DFT results

formula	space group	system	theory	remark	result
Na3NpO4(OH)2·6H2O	C2/c, No. 15	-	r²SCAN+rVV10 shifted to the HSE06 gap	-	refractive index at long wavelengths 1.63; electronic permittivity 2.67; refractive index at 589 nm 1.66; birefringence at long wavelengths 0.135; birefringence at 589 nm 0.149; Abbe number 33
Br3 N1 Tb1 Y1	C2/m, No. 12	-	r²SCAN+rVV10	-	hole density of states mass 7.5 m_e; effective density of valence states at 300 K 5.1e+20 per cm³; distance to the next valence band 0.34 eV
Ir1 Ru5	Cm, No. 8	-	DFT-r2SCAN	-	plasma frequency 8.04 eV; rms Fermi velocity 6.63 ×10⁵ m/s; resistivity times mean free path 5.22 ×10⁻¹⁶ Ω m²; lowest plasma frequency 7.50 eV; highest plasma frequency 8.36 eV; resistivity times mean free path along best axis 4.60 ×10⁻¹⁶ Ω m²
Ba1 Fe1 O6 S1	P312, No. 149	-	r²SCAN+SOC	-	magnetic moment 0.22 μB/atom
amorphous Sn51Zn22W20Ga7 oxide	-	-	r²SCAN+rVV10	a learned potential made the glass	harmonic heat capacity (100 K) 0.164 J/(g K); harmonic heat capacity (150 K) 0.239 J/(g K); harmonic heat capacity (200 K) 0.297 J/(g K); harmonic heat capacity (250 K) 0.340 J/(g K); harmonic heat capacity (300 K) 0.373 J/(g K); harmonic heat capacity (400 K) 0.415 J/(g K)
Ac1 As1 O1 Zn1	P4/nmm, No. 129	-	DFT-HSE06	-	calculated band gap 1.10 eV
Ge4 Pd7 Y3	C2/m, No. 12	-	DFT-r2SCAN	-	formation energy -0.88 eV/atom
C6H11Cl13N2Zn6	C2, No. 5	-	r²SCAN+rVV10	-	bulk modulus 13 GPa
C20H22N2O	P1, No. 1	-	DFT-HSE06	-	calculated band gap 4.31 eV
Fe55P20Hf17B8 metallic glass	-	-	DFT-r2SCAN	a learned potential made the glass	harmonic heat capacity (500 K) 0.350 J/(g K); harmonic heat capacity (600 K) 0.354 J/(g K)
As3 Cd4 Cs1	P4/mmm, No. 123	-	r²SCAN+rVV10	-	distance to the next valence band 0.00 eV
Ge1 Ni1 Zr4	P4/mcc, No. 124	-	DFT-r2SCAN	-	magnetic moment 0.05 μB/atom
Nb1 Rh3 Ti2	P4/mmm, No. 123	-	DFT-r2SCAN	-	quadrupole coupling size (Nb) 15.8 MHz; highest NQR line (Nb) 2.63 MHz
RbKF3	Imma	-	DFT-HSE06	-	calculated band gap 2.77 eV
Mn4 S8 Zn1	F-43m, No. 216	-	DFT-r2SCAN	-	field gradient Vzz (Zn) 0.00 ×10²¹ V/m²; field gradient Vzz (Mn) -0.16 ×10²¹ V/m²; field gradient's asymmetry (Mn) 0.00; quadrupole coupling size (Mn) 1.30 MHz; highest NQR line (Mn) 0.389 MHz
C3 Cs3 I1 O9 Pb2	C2/m, No. 12	-	DFT-r2SCAN	-	mean Bader charge (Cs) 0.90 e; mean Bader charge (Pb) 1.37 e; mean Bader charge (C) 2.32 e; mean Bader charge (O) -1.29 e; mean Bader charge (I) -0.74 e
F1 O3 Re1	P2/c, No. 13	T = 300 K	r²SCAN+rVV10	-	median speed (heat carriers along the best direction) 1.6 km/s; median lifetime (heat carriers along the best direction) 6.3 ps
BaInGaF6	P3m1	-	DFT-r2SCAN	-	shear modulus 19.9 GPa; Young's modulus 52.4 GPa; Poisson ratio 0.31; density 5.39 g/cm³; hydrostatic bulk modulus 44.4 GPa; universal anisotropy index 0.22
(101) As4 Cd2 Si1 Sn1 surface	I-4, No. 82	top layer Cd, then As and Sn, from the bulk band edges	r²SCAN+rVV10	-	surface electron affinity 4.36 eV
PbFCl-type NdSeF	-	-	r²SCAN shifted to the HSE06 gap	-	refractive index at 589 nm (across c) 2.78; refractive index at 589 nm (along c) 2.44
Sr2SnBi2	Cmc21	-	PET-OMat-S (machine-learned potential)	-	bulk modulus 27 GPa
O6 Pd1 Sr1 Te1	P312, No. 149	conduction electrons	r²SCAN with spin–orbit coupling	-	highest power factor over relaxation time (300 K) 14 ×10¹⁰ W/(m K² s); highest power factor over relaxation time (600 K) 25 ×10¹⁰ W/(m K² s); highest power factor over relaxation time (900 K) 27 ×10¹⁰ W/(m K² s)
F1 Li1 Pb1 Se1	P4/nmm, No. 129	-	DFT (LDA)	-	formation energy -1.62 eV/atom
(100) Ca1 Cu3 O4 surface	Pm-3n, No. 223	top layer half a layer of CaCu2, then CuO4, from the bulk band edges	DFT-r2SCAN	-	surface ionization energy 2.98 eV
cubic iron(110) on a cubic magnesium oxide (100) substrate, lattice match 2	-	-	r²SCAN+rVV10	-	shortest distance across 2.76 Å; interface dipole 2.10 eV
Ag1 Bi1 K1 Rb1	Amm2, No. 38	-	r²SCAN+rVV10 shifted to the HSE06 gap	-	refractive index at long wavelengths 2.81; electronic permittivity 7.89; refractive index at 589 nm 4.29; birefringence at long wavelengths 0.576; birefringence at 589 nm 1.501; onset of direct absorption at 1 per μm 1.80 eV
C6H8Cu2I2N2	P-1	-	r²SCAN+rVV10 shifted to the HSE06 gap	-	refractive index at long wavelengths 1.96; electronic permittivity 3.83; refractive index at 589 nm 2.02; birefringence at long wavelengths 0.119; birefringence at 589 nm 0.132; Abbe number 18
antiperovskite Sr3SnO	Pm-3m, No. 221	conduction electrons	HSE06 with spin–orbit coupling	-	highest power factor over relaxation time (300 K) 3.0 ×10¹⁰ W/(m K² s); highest power factor over relaxation time (600 K) 9.7 ×10¹⁰ W/(m K² s); highest power factor over relaxation time (900 K) 18 ×10¹⁰ W/(m K² s)
Br1 I2 Li1 Na2	Cmcm, No. 63	-	DFT-PBEsol	-	elastic Debye temperature 187.1 K
Eu1 Gd1 H4	P4/mmm, No. 123	-	DFT-r2SCAN	-	formation energy -0.69 eV/atom
Cu1 Ir5 Ti4	P4/mmm, No. 123	-	DFT-r2SCAN	elastically unstable	elastic constant (C11) 177 GPa; elastic constant (C12) 362 GPa; elastic constant (C13) 163 GPa; elastic constant (C33) 431 GPa; elastic constant (C44) 96.1 GPa; elastic constant (C66) 122 GPa
Cs2LiCeCl6 elpasolite	-	-	r²SCAN+U shifted to the HSE06 gap	-	refractive index at long wavelengths 1.62; electronic permittivity 2.62; refractive index at 589 nm 1.63; Abbe number 62; onset of direct absorption at 1 per μm 6.16 eV; calculated onset above band gap 1.33 eV